1. Cs4LiPu3O12 (Fmm2): r2SCAN formation energy relative to the convex hull 35 meV/atom, cohesive energy E_c 4.84 eV atom⁻¹, ρ 6.97 g cm⁻³, heat of formation with spin-orbit effects included -2.495 eV atom⁻¹
2. Ge1 Hf1 Ni1 (F-43m, no. 216): r2SCAN elastic stiffness constant C11 275 GPa, elastic stiffness constant C12 98.4 GPa, elastic stiffness constant C44 96.3 GPa
3. Au1 Ba1 (Pnma, no. 62): r2SCAN bare conduction-electron plasma energy E_p 2.89 eV, smallest principal Drude plasma energy ħω_p 2.67 eV, lowest volume plasmon energy E_p 7.33 eV, plasmonic FOM (−Re ε/Im ε) at 633 nm 0.51, solar absorptance at zero transmittance 47 %, T_lum (film thickness 10 nm) 55 %
4. Ca1 I4 Sn1 (P2/m, no. 10): r²SCAN+rVV10 formation energy relative to the convex hull 0.0 meV/atom, cohesive energy E_c 3.10 eV atom⁻¹, ρ 4.54 g cm⁻³, heat of formation with spin-orbit effects included -1.166 eV atom⁻¹
5. In2 P1 Sr4 (I41/amd, no. 141): MACE-MPA-0 (machine-learned potential) volume per atom 37.8 Å3/atom
6. Cd1 S5 Zn4 (P3m1, no. 156), Pm_{Cd}, site 1a at 0 0 0, in the growth that favours it most: r²SCAN with HSE06 band edges midgap formation energy 0.94 eV
7. Ag2 F6 Rb3 (I4/mmm, no. 139): r2SCAN formation energy per atom -2.19 eV atom⁻¹
8. Ca1 Mg5 Se6 (C2/m, no. 12), +1.6% biaxial strain in the (100) plane, other dimensions held: PET-MAD-S 1.6 (machine-learned potential) E_strained − E_unstrained 4.970 meV/atom, mean in-plane stress σ_∥ (positive = tensile) 2.267 GPa